| Formula | Space group | Method | Remark | Result |
|---|---|---|---|---|
| La2SnSe | P4/mmm | r2SCAN meta-GGA | - | density 6.093 g/cm³; mean distance to the nearest neighbour 3.183 Å; lattice constant a 4.512 Å; lattice constant c 6.367 Å; mean distance from the Sn site to its 6 nearest neighbours 3.188 Å |
| BaTa2V2O11 | R-3m | r²SCAN+U | - | density 5.13 g/cm³; energy above competing phases -20 meV/atom |
| Mn3Fe2GaGe2 | Cmcm | r2SCAN meta-GGA | - | density 7.47 g/cm³; cohesive energy 3.87 eV/atom; states at Fermi level 0.411 per eV per atom |
| amorphous Si40Ge28W24Ti8 oxide | - | r²SCAN+rVV10 | a learned potential made the glass | density 3.62 g/cm³ |
| MnNb15O11 | P4/mmm | GGA-PBEsol | - | density 7.58 g/cm³; energy above competing phases 73 meV/atom; states at Fermi level 0.44 per eV per atom |
| Y2RuO5 | I4/m | r2SCAN meta-GGA | - | density 5.75 g/cm³; cohesive energy 6.41 eV/atom |
| a-Ge0.23Sb0.28P0.14Te0.35 | - | r²SCAN+rVV10 | a learned potential made the glass | density 5.51 g/cm³ |
| ScGaSiO5 | P4mm | r2SCAN meta-GGA | - | density 4.11 g/cm³; energy above competing phases 271 meV/atom; cohesive energy 5.96 eV/atom |
| Cu2TiO4 | I4/mmm | r2SCAN meta-GGA | - | density 5.34 g/cm³; energy above competing phases 379 meV/atom; cohesive energy 4.89 eV/atom; states at Fermi level 0.14 per eV per atom |
| Cu2IrO5 | C2/c | r2SCAN meta-GGA | - | density 8.09 g/cm³; energy above competing phases 33 meV/atom; cohesive energy 4.37 eV/atom; states at Fermi level 0.18 per eV per atom |
| PdSeBr | P42/mmc | r2SCAN meta-GGA | - | density 6.00 g/cm³; energy above competing phases -22 meV/atom; cohesive energy 3.07 eV/atom; states at Fermi level 0.25 per eV per atom |
| Y3RuSb4 | P6_3/mmc | r²SCAN+rVV10 | - | density 6.66 g/cm³; energy above competing phases 78 meV/atom; cohesive energy 4.89 eV/atom; states at Fermi level 0.35 per eV per atom |